DFT results

[r2SCAN+rVV10 with HSE06 band edges] SiC (111)B [F-43m] grown on rhombohedral MoS2 (0001): valence offset (film less substrate) = -0.25 eV, conduction offset (film less substrate) = 0.56 eV
[r2SCAN+rVV10 with HSE06 band edges] cubic SrTiO3 (110) grown on cubic BP (110): valence offset (film less substrate) = -2.74 eV, conduction offset (film less substrate) = -1.36 eV
[r2SCAN+rVV10 with HSE06 band edges] P-3m1 CaI2(0001) on R3m InSe(0001): valence offset (film less substrate) = -1.35 eV, conduction offset (film less substrate) = 1.80 eV
[r2SCAN+rVV10 with HSE06 band edges] wurtzite-derived Zn2PN3 (100) grown on orthorhombic Si2N2O (110): valence offset (film less substrate) = 0.68 eV, conduction offset (film less substrate) = -1.76 eV
[r2SCAN+rVV10 with HSE06 band edges] cubic ZnSe (110) grown on rhombohedral BaTiO3 (11-20), fit 2: valence offset (film less substrate) = 1.86 eV, conduction offset (film less substrate) = 0.539 eV
[r2SCAN+rVV10 with HSE06 band edges] cubic antiperovskite Na3OCl (110) grown on cubic ZnTe (110): valence offset (film less substrate) = -2.08 eV, conduction offset (film less substrate) = -0.454 eV
[r2SCAN+rVV10 with HSE06 band edges] hexagonal InGaO3 (0001) grown on tetragonal CuInSe2 (101): valence offset (film less substrate) = -2.84 eV, conduction offset (film less substrate) = -0.284 eV
[r2SCAN+rVV10 with HSE06 band edges] cubic ZrO2 (111) grown on rhombohedral InSe (0001): valence offset (film less substrate) = -2.38 eV, conduction offset (film less substrate) = 1.49 eV
[r2SCAN+rVV10 with HSE06 band edges] Aea2 Si2CN4(100) on Pm-3m CsBr(110): valence offset (film less substrate) = -0.596 eV, conduction offset (film less substrate) = -0.394 eV
[r2SCAN+rVV10 with HSE06 band edges] Fm-3m CaSe(100) on P42/nmc ZrO2(001): valence offset (film less substrate) = 3.62 eV, conduction offset (film less substrate) = 0.771 eV
[r2SCAN+rVV10 with HSE06 band edges] tetragonal La2Pd2O5 (110) grown on hexagonal WS2 (0001): valence offset (film less substrate) = -0.265 eV, conduction offset (film less substrate) = 1.09 eV
[r2SCAN+rVV10 with HSE06 band edges] cubic LiCl (100) grown on cubic In2O3 (100): valence offset (film less substrate) = 0.0366 eV, conduction offset (film less substrate) = 5.33 eV
[r2SCAN+rVV10 with HSE06 band edges] trigonal MgAl2C2 (10-11) grown on tetragonal BaHI (001): valence offset (film less substrate) = 2.14 eV, conduction offset (film less substrate) = 1.17 eV
[r2SCAN+rVV10 with HSE06 band edges] Pm-3m BaSnO3(100) on Fm-3m PbS(100): valence offset (film less substrate) = -2.52 eV, conduction offset (film less substrate) = -0.379 eV
[r2SCAN+rVV10 with HSE06 band edges] cubic ZnS (110) grown on orthorhombic BaZnOS (010): valence offset (film less substrate) = 0.194 eV, conduction offset (film less substrate) = 0.220 eV
[r2SCAN+rVV10 with HSE06 band edges] Pm-3m BaZrO3(100) on Pm-3m KHgF3(100): valence offset (film less substrate) = 0.303 eV, conduction offset (film less substrate) = 2.81 eV
[r2SCAN+rVV10 with HSE06 band edges] orthorhombic LaInO3 (100) grown on cubic PbTe (110): valence offset (film less substrate) = -2.57 eV, conduction offset (film less substrate) = 1.40 eV
[r2SCAN+rVV10 with HSE06 band edges] hexagonal Sc2O2S (0001) grown on rhombohedral Al2O3 (0001): valence offset (film less substrate) = 0.88 eV, conduction offset (film less substrate) = -4.08 eV
[r2SCAN+rVV10 with HSE06 band edges] anosovite-type Ta3N5 (110) grown on α-Li3N (10-10): valence offset (film less substrate) = -0.63 eV, conduction offset (film less substrate) = -0.40 eV
[r2SCAN+rVV10 with HSE06 band edges] monoclinic As2Te3 (100) grown on hexagonal Nd2O3 (0001) (remark: 4f levels left out): valence offset (film less substrate) = 1.89 eV, conduction offset (film less substrate) = -2.72 eV
[r2SCAN+rVV10 with HSE06 band edges] hexagonal BeO (10-10) grown on cubic NaF (100), fit 2: valence offset (film less substrate) = 2.28 eV, conduction offset (film less substrate) = 3.04 eV
[r2SCAN+rVV10 with HSE06 band edges] Pnma Sb2S3(100) on R3c BiFeO3(11-20): valence offset (film less substrate) = 1.17 eV, conduction offset (film less substrate) = -0.43 eV
[r2SCAN+rVV10 with HSE06 band edges] R3c BiFeO3(11-20) on Pm-3m SrTiO3(110): valence offset (film less substrate) = 0.44 eV, conduction offset (film less substrate) = 0.48 eV; vs measured: the interface of SrTiO3 with BiFeO3: valence band offset 1 eV (BiFeO3's edge is the higher)
[r2SCAN+rVV10 with HSE06 band edges] monoclinic Cu2GeSe3 (010) grown on cubic Si (100), fit 2: valence offset (film less substrate) = 0.160 eV, conduction offset (film less substrate) = -0.473 eV